r2SCAN+rVV10 with HSE06 band edges gives Ca2Si(100) (Pnma) on top of SnSb2Te4(0001) (R-3m) a hole barrier from Ca2Si into SnSb2Te4 of 0.41 eV and an electron barrier from SnSb2Te4 into Ca2Si of 0.87 eV. r2SCAN+U predicts that Mn6O11F (Amm2) (remark: metallic, and in good metals electrons carry most of the heat) has a bulk-to-shear modulus ratio of 2.10, a vl of 8.45 km/s, a transverse sound velocity of 4.56 km/s, a Debye sound velocity vD of 5.09 km/s, a Debye temperature of 715 K and a κph,min of 2.2 W m-1 K-1. HSE06+D3(BJ) predicts that BiAs7S12 (Pm) (under biaxial strain of -1.6% in the (010) plane) has a computed lowest direct band-gap energy E_dir of 1.622 eV. r2SCAN+rVV10 with HSE06 band edges predicts that Be(0001) on Sc2O3(110) (bixbyite structure) has an electron injection barrier of 2.24 eV.